First-principles data

We ran r2SCAN meta-GGA on Am3NbO7 (americium niobium oxide) (P-1) and found that its total magnetic moment per atom is 1.64 μB per atom.

When amorphous As18Si5Se63.9Te13.1 is calculated with a learned potential, the mass density (ρ) is 4.304 g cm⁻³, the number density of atoms is 31.584 atoms/nm³ and the mean number of nearest neighbours per atom is 2.295.

We ran r2SCAN+rVV10 on RbMo3Te3 (P63/m) and found that its modulus of rigidity is 20.9 GPa, its elastic modulus is 51.9 GPa, its Poisson's ratio is 0.24, its calculated density is 6.51 g cm⁻³, its bulk modulus of elasticity is 27.6 GPa and its Ranganathan–Ostoja-Starzewski anisotropy index is 2.8.

When Y2RuPd (P4/mmm) is calculated with r2SCAN meta-GGA, the spectral extent of optical hyperbolicity is 0.00 eV and the average interband contribution to Im(ε) in the 800–2500 nm range is 42.

When Co6NiPt12 (R-3) is calculated with r2SCAN meta-GGA, the heat of formation is -0.10 eV per atom.

When Cs2RuF6 (cesium ruthenium fluoride) (P-3m1) is calculated with r2SCAN meta-GGA, the atomic volume is 18.6 Å3/atom.

We ran r2SCAN+rVV10 on Pb(111) bonded to Ti-ended Ti5Si3(10−11) (Mn5Si3 structure) and found that its work of separation W_sep is 1.99 J m-2, its min(W_sep, 2γ_metal) is 0.93 J m-2, its Young's contact angle is 0 deg and its equilibrium interface separation d_eq is 1.88 Å.

We ran r2SCAN+U on SrMnCr2O8 (strontium manganese chromium oxide) (P-3m1) and found that its 300 K effective density of valence-band states N_V is 9.4e+20 cm^-3, its valence-band separation E_v1 − E_v2 within the VBM spin channel is 0.00 eV and its depth of the opposite-spin valence-band top below the VBM is 1.08 eV.